Positive charge carriers (holes) in BaAl2O4 (barium aluminate) (Ama2, orthorhombic) was studied in HSE06 with spin–orbit coupling, where its Seebeck coefficient at 600 K (doping 1e+18 per cm³) equals 706 μV/K, its Seebeck coefficient at 600 K (doping 1e+19 per cm³) equals 508 μV/K, its Seebeck coefficient at 600 K (doping 1e+20 per cm³) equals 314 μV/K and its Seebeck coefficient at 600 K (doping 1e+21 per cm³) equals 151 μV/K.
Within r2SCAN with spin–orbit coupling, n-type conduction in Ga3AsTeSe2 (Cm, monoclinic) (remark: The undoped crystal's own electrons and holes change the coefficient by 10 μV/K or more up to 10¹⁸ per cm³ at 600 K and up to 10¹⁸ at 900 K, and the second set's often at heavier doping and lower temperature too. Those values hang on the gap, and on giving electrons and holes the same relaxation time. r2SCAN usually makes a gap too narrow. HSE06 gives these bands a gap of 0.85 eV) is found to have a Seebeck coefficient at 600 K (doping 1e+18 per cm³) of -306 μV/K, a Seebeck coefficient at 600 K (doping 1e+19 per cm³) of -152 μV/K and a Seebeck coefficient at 600 K (doping 1e+20 per cm³) of -80 μV/K.
Within r2SCAN with spin–orbit coupling, positive charge carriers (holes) in tetragonal palladium oxide (remark: The undoped crystal's own electrons and holes change the coefficient by 10 μV/K or more up to 10²¹ per cm³ at 300 K, up to 10²¹ at 600 K and up to 10²¹ at 900 K, and the second set's often at heavier doping and lower temperature too. Those values hang on the overlap, and on giving electrons and holes the same relaxation time. r2SCAN can close a real gap) is found to have a Seebeck coefficient at 600 K (doping 1e+18 per cm³) of 24 μV/K, a Seebeck coefficient at 600 K (doping 1e+19 per cm³) of 24 μV/K, a Seebeck coefficient at 600 K (doping 1e+20 per cm³) of 29 μV/K and a Seebeck coefficient at 600 K (doping 1e+21 per cm³) of 59 μV/K.
Within r2SCAN with spin–orbit coupling, positive charge carriers (holes) in Sr3(BO3)As (P6_3/mmc, hexagonal) is found to have a Seebeck coefficient at 600 K (doping 1e+18 per cm³) of 736 μV/K, a Seebeck coefficient at 600 K (doping 1e+19 per cm³) of 537 μV/K, a Seebeck coefficient at 600 K (doping 1e+20 per cm³) of 338 μV/K and a Seebeck coefficient at 600 K (doping 1e+21 per cm³) of 136 μV/K.
Positive charge carriers (holes) in BaZn(SeO4)2 (R-3, rhombohedral) was studied in r2SCAN with spin–orbit coupling (remark: The holes are so heavy that they may hop rather than move in bands, which the calculation assumes), where its Seebeck coefficient at 600 K (doping 1e+18 per cm³) equals 856 μV/K, its Seebeck coefficient at 600 K (doping 1e+19 per cm³) equals 658 μV/K, its Seebeck coefficient at 600 K (doping 1e+20 per cm³) equals 460 μV/K and its Seebeck coefficient at 600 K (doping 1e+21 per cm³) equals 261 μV/K.
Within DFT-HSE06, holes in HoP (Fm-3m) is found to have a Seebeck coefficient at 600 K (doping 1e+18 per cm³) of -10 μV/K, a Seebeck coefficient at 600 K (doping 1e+19 per cm³) of -9 μV/K, a Seebeck coefficient at 600 K (doping 1e+20 per cm³) of -6 μV/K and a Seebeck coefficient at 600 K (doping 1e+21 per cm³) of 29 μV/K.
Within r2SCAN with spin–orbit coupling, n-type conduction in La2HfO5 (C2/c, monoclinic) is found to have a Seebeck coefficient at 600 K (doping 1e+18 per cm³) of -574 μV/K, a Seebeck coefficient at 600 K (doping 1e+19 per cm³) of -377 μV/K, a Seebeck coefficient at 600 K (doping 1e+20 per cm³) of -190 μV/K and a Seebeck coefficient at 600 K (doping 1e+21 per cm³) of -57 μV/K.
Within HSE06 with spin–orbit coupling, holes in MgGa2SiN4 (I-42m) is found to have a Seebeck coefficient at 600 K (doping 1e+18 per cm³) of 762 μV/K, a Seebeck coefficient at 600 K (doping 1e+19 per cm³) of 565 μV/K, a Seebeck coefficient at 600 K (doping 1e+20 per cm³) of 373 μV/K and a Seebeck coefficient at 600 K (doping 1e+21 per cm³) of 213 μV/K.